Computed values

MgMo2O4 (Fd-3m, #227) | r2SCAN+U | unit cell volume (56 atoms): 677.6 Å³
Ti2Pd3Sn (P-3m1) | r2SCAN | volume of the conventional unit cell (Z = 2): 197.0 Å³
VBr3 (P-1, #2) | r2SCAN+U+rVV10 | unit-cell volume: 220.0 Å³ | number of formula units Z: 2
KAgTe (P4/nmm, #129) | r2SCAN+rVV10 | unit-cell volume: 178.4 Å³ | number of formula units Z: 2
CdMnTe2 (R3m) | PBEsol (remark: not the ground state) | unit cell volume (hexagonal axes, 12 atoms): 389.1 Å³
ordered Sc0.5Al0.5N (P4/mmm, #123) | PW91 | unit cell volume: 40.57 Å³ | number of atoms in the cell: 4
Ge3Si7 (R3m) | MACE-MPA-0 (machine-learned potential) | volume of the conventional unit cell (hexagonal axes): 636.3 Å³ | number of atoms in the cell: 30
InAl5P6 (Cm, #8) | PET-OMat-S (machine-learned potential) | volume of the unit cell (24 atoms): 521.0 Å³
LaBiH2I4 (C2/m, #12) | rVV10 | conventional cell volume (32 atoms): 945.6 Å³
chalcopyrite CuInSe2 (I-42d, #122) | LDA | unit cell volume: 378.2 Å³ | number of formula units Z: 4
Sb2Se2S (R-3m, #166) | r2SCAN+rVV10 | conventional cell volume (hexagonal axes, Z = 3): 392.7 Å³ | volume per atom: 26.18 Å³
Hf5TiCo4Li6 (Amm2, #38) | r2SCAN | volume of the unit cell (32 atoms): 523.1 Å³
KMgAs (P4/nmm, #129) | r2SCAN+rVV10 | unit-cell volume: 157.5 Å³ | number of formula units Z: 2 | volume per atom: 26.25 Å³
EuRh2As2 (I4/mmm) | r2SCAN | volume of the unit cell: 191.0 Å³ | number of atoms in the cell: 10
LTT Pr2NiO4 | r2SCAN+U | volume of the unit cell: 374.9 Å³ | number of formula units Z: 4 | volume per atom: 13.39 Å³
AuCoIn2Sn6 (C2) | PET-OMat-S (machine-learned potential) | unit-cell volume (Z = 2): 487.3 Å³ | volume per atom: 24.36 Å³